Calculated properties

Rb₂K₂Mg₄BiSb₃ (#107) was studied in PBEsol, where its conventional cell volume (Z = 2) equals 787.3 Å³ and its volume per atom equals 32.81 Å³.
Within r2SCAN+rVV10, Cs₂NbSeBr₅ (#107) is found to have a volume of the unit cell (Z = 2) of 606.1 Å³.
Ac₄C₂Br₅ (#71) was studied in r2SCAN+rVV10, where its unit cell volume (22 atoms) equals 650.8 Å³ and its volume per atom equals 29.58 Å³.
B2 AuZn was studied in PBEsol, where its volume of the conventional unit cell (Z = 1) equals 30.62 Å³ and its volume per atom equals 15.31 Å³.
perovskite Mn₂FeSbO₆ was studied in r2SCAN, where its cell volume V (20 atoms) equals 214.8 Å³.
Within r2SCAN, Mg2AuF6 (P42/mnm) is found to have a cell volume of 222.1 Å³, a number of formula units Z of 2 and a volume per atom of 12.34 Å³.
Within MACE-MPA-0 (machine-learned potential), KAlNb₂O₆ (#123) is found to have a unit-cell volume of 133.4 Å³, a number of atoms in the cell of 10 and a volume per atom of 13.34 Å³.
Sn₃GeS₈ (#5) was studied in r2SCAN, where its unit cell volume equals 666.7 Å³, its number of atoms in the cell equals 24 and its volume per atom equals 27.78 Å³.
Within SevenNet-0 (machine-learned potential), Sr2ZrTiO6 (P4mm) is found to have a unit-cell volume of 137.2 Å³ and a number of atoms in the cell of 10.
Within PBEsol, Mg₆ZnO₇ (#166) is found to have a unit cell volume (hexagonal axes) of 395.1 Å³, a number of atoms in the cell of 42 and a volume per atom of 9.406 Å³.
nickel(II) telluride (NiTe) (#166) was studied in rVV10, where its conventional cell volume (hexagonal axes) equals 266.6 Å³ and its number of formula units Z equals 6.
Within HSE06, NaAlSnPbO6 (R3) is found to have a volume of the conventional unit cell (hexagonal axes, 30 atoms) of 349.3 Å³.
Within r2SCAN, BiFe₂F₉ (#150) (remark: not the ground state) is found to have a volume of the unit cell (12 atoms) of 166.1 Å³.
Sr₂HfTiO₆ (#87) was studied in PET-OMat-S (machine-learned potential), where its unit-cell volume equals 261.1 Å³ and its number of formula units Z equals 2.
Mo2SSe2Te (Cm) was studied in r2SCAN+D3(BJ), where its volume of the conventional unit cell equals 255.7 Å³ and its number of formula units Z equals 2.
Within rVV10, 2H-tungsten telluride is found to have a unit cell volume of 159.0 Å³, a number of formula units Z of 2 and a volume per atom of 26.50 Å³.
LN-type zinc metastannate was studied in PBEsol, where its cell volume (hexagonal axes, Z = 6) equals 338.1 Å³.
Within r2SCAN+D3(BJ)-ATM, Mo₄Se₅Te₃ (#6) is found to have a conventional cell volume of 273.2 Å³, a number of formula units Z of 1 and a volume per atom of 22.77 Å³.
Within r2SCAN+U, W17O47 (P2/m) is found to have a volume of the unit cell (Z = 1) of 867.8 Å³ and a volume per atom of 13.56 Å³.
HfTiN₂H₂ (#99) was studied in MACE-MPA-0 (machine-learned potential), where its volume of the unit cell equals 61.42 Å³, its number of atoms in the cell equals 6 and its volume per atom equals 10.24 Å³.
Within PBE, ScBAl2N4 (Pm) is found to have a cell volume (Z = 1) of 83.33 Å³.
Within MACE-MPA-0 (machine-learned potential), Ni₄PtSi₃ (#146) is found to have a unit-cell volume (hexagonal axes) of 290.3 Å³, a number of formula units Z of 3 and a volume per atom of 12.10 Å³.
Within r2SCAN+U, Mn₄O₇ (#148) is found to have a volume of the conventional unit cell (hexagonal axes, Z = 6) of 737.2 Å³.
PbSn₂S₃ (#71) was studied in r2SCAN+rVV10, where its unit-cell volume (Z = 2) equals 297.7 Å³.